DFT results

compound & functional & interfacial energy [J/m²] \\
\hline
ZnS(001) covered by Ti$_{2}$AlC & DFT (r2SCAN) & -1.07 \\
In on ZnS(001) & DFT (r2SCAN) & -0.00522 \\
Si(111) covered by Zr$_{3}$Si$_{2}$, with interfacial Sn & DFT (r2SCAN) & 0.81 \\
WIr3 on BeTe(001) & DFT (r2SCAN) & 1.73 \\
SiGe(110) covered by AgZn & DFT (r2SCAN) & 0.83 \\
AlGaSb$_{2}$(001) covered by ZrB$_{2}$ & DFT (r2SCAN) & 1.91 \\
InGaP$_{2}$(001) covered by Er$_{3}$Si$_{5}$ & DFT (r2SCAN) & -0.16 \\
c-BN(110) covered by LaSi & DFT (r2SCAN) & 3.32 \\
N-terminated diamond(001) covered by Mo$_{2}$B & DFT (r2SCAN) & 2.23 \\
H-terminated diamond(111) covered by MoNi$_{3}$ & DFT (r2SCAN) & 1.25 \\
Mg5Ga2 on β-Ga2O3(001) & DFT (r2SCAN) & -1.80 \\
GaN(000$\bar{1}$) covered by TiTe & DFT (r2SCAN) & -0.51 \\
6H-SiC(000$\bar{1}$) covered by YAs & DFT (r2SCAN) & 2.50 \\
N-terminated diamond(110) covered by Sb & DFT (r2SCAN) & 6.25 \\
Ge(111) covered by Zr$_{2}$Ni & DFT (r2SCAN) & -0.85 \\
Ge(111) covered by RhSi & DFT (r2SCAN) & 0.91 \\
ZnO(000$\bar{1}$) covered by RhSi & DFT (r2SCAN) & 0.07 \\
CuTe on AlN(000-1) & DFT (r2SCAN) & 1.76 \\
SiGe(110) covered by Mg$_{2}$Cu & DFT (r2SCAN) & 0.64 \\
NiGe on AlGaN2(10-10) & DFT (r2SCAN) & 1.83 \\
Si(110) covered by V$_{5}$Si$_{3}$, with interfacial Ba & DFT (r2SCAN) & 1.45 \\
NbB on c-BN(001) & DFT (r2SCAN) & 4.47 \\
Si(001) covered by VSi$_{2}$, with interfacial P & DFT (r2SCAN) & 1.58 \\
TaSi2 on Si(110), with segregated As & DFT (r2SCAN) & 1.47 \\